DFT results

Fe₅Co₄ in I4/mmm, Sn in dilute solid solution / r2SCAN / enthalpy of solution of Sn 1.11 eV / enthalpy of solution of Sn at saturation 1.11 eV / relaxation volume of the Sn solute 8.8 Å³